Calculated properties

DFT (r2SCAN) predicts that KIO₃ (potassium iodate) (R3c, #161) has a specific isochoric heat capacity cv at T = 298 K of 0.478 J g⁻¹ K⁻¹.
DFT (r2SCAN) gives Na₂O (sodium oxide) (Fm-3m, #225) a specific isochoric heat capacity cv at T = 298 K of 1.07 J g⁻¹ K⁻¹.
r2SCAN+U gives sarcopside ferrous phosphate (P2₁/c, #14) a specific isochoric heat capacity cv at T = 298 K of 0.619 J g⁻¹ K⁻¹.
r2SCAN+rVV10 gives NdK₃As₂S₈ (C2/c, #15) a specific isochoric heat capacity cv at T = 298 K of 0.478 J g⁻¹ K⁻¹.
r2SCAN+rVV10 predicts that ZnHgSeS (R3m, #160) has a specific isochoric heat capacity cv at T = 298 K of 0.249 J g⁻¹ K⁻¹.
DFT (r2SCAN) gives RbZnH₂Se₂O₆Cl (P2/c, #13) a specific isochoric heat capacity cv at T = 298 K of 0.519 J g⁻¹ K⁻¹.
DFT (r2SCAN) predicts that ZnHgMg₂S₄ (I-42m, #121) has a specific isochoric heat capacity cv at T = 298 K of 0.405 J g⁻¹ K⁻¹.
r2SCAN+rVV10 predicts that SrNaAs (P-62m, #189) has a specific isochoric heat capacity cv at T = 298 K of 0.388 J g⁻¹ K⁻¹.
DFT (r2SCAN) predicts that ErCsP₂O₇ (P2₁/c, #14) has a specific isochoric heat capacity cv at T = 298 K of 0.393 J g⁻¹ K⁻¹.
r2SCAN+U predicts that LiCrP₂O₇ (lithium chromium pyrophosphate) (P2₁, #4) has a specific isochoric heat capacity cv at T = 298 K of 0.740 J g⁻¹ K⁻¹.